First-principles data

| crystal | space group | functional | result |
|---|---|---|---|
| Ruddlesden–Popper Zr2Ba3O7 | - | DFT (r2SCAN) | elastic shear modulus 70 GPa; E-modulus 179 GPa |
| LiBSe2 | I-42d | DFT (r2SCAN) | elastic shear modulus 32 GPa; E-modulus 81 GPa |
| Pt3RuLa2Ge4 | No. 115 | DFT (r2SCAN) | elastic shear modulus 61.7 GPa; E-modulus 162 GPa; Poisson's ratio ν 0.31; ρ 10.9 g/cm³; bulk modulus 143 GPa; A^U 0.13 |
| Mn2Ca2Si2C | No. 139 | r2SCAN+rVV10 | elastic shear modulus 55.2 GPa; E-modulus 132 GPa; Poisson's ratio ν 0.19; ρ 3.53 g/cm³; bulk modulus 70.3 GPa; A^U 0.36 |
| Zr2Ge | P6222 | DFT (r2SCAN) | elastic shear modulus 89 GPa; E-modulus 216 GPa |
| MnMg2GeO6 | No. 146 | r2SCAN+U | elastic shear modulus 120 GPa; E-modulus 300 GPa |
| AlTi4C2Sb | No. 187 | DFT (r2SCAN) | elastic shear modulus 99.1 GPa; E-modulus 242 GPa; Poisson's ratio ν 0.22; ρ 5.25 g/cm³; bulk modulus 145 GPa; A^U 0.03 |
| Zn3PtNi2La3 | No. 189 | DFT (r2SCAN) | elastic shear modulus 27.9 GPa; E-modulus 75.0 GPa; Poisson's ratio ν 0.34; ρ 8.36 g/cm³; bulk modulus 78.8 GPa; A^U 0.27 |
| Nb8Ti7YC16 | No. 2 | DFT (r2SCAN) | elastic shear modulus 199 GPa; E-modulus 480 GPa |
| AlInSr2O5 | No. 36 | DFT (r2SCAN) | elastic shear modulus 44.3 GPa; E-modulus 113 GPa; Poisson's ratio ν 0.27; ρ 5.31 g/cm³; bulk modulus 77.2 GPa; A^U 3.4 |
| InYBa3S6 | No. 167 | r2SCAN+rVV10 | elastic shear modulus 31.1 GPa; E-modulus 78.4 GPa; Poisson's ratio ν 0.26; ρ 4.61 g/cm³; bulk modulus 54.6 GPa; A^U 0.21 |
| CsCd4P3 | P4/mmm | r2SCAN+rVV10 | elastic shear modulus 20.1 GPa; E-modulus 50.9 GPa; Poisson's ratio ν 0.27; ρ 5.47 g/cm³; bulk modulus 34.7 GPa; A^U 0.65 |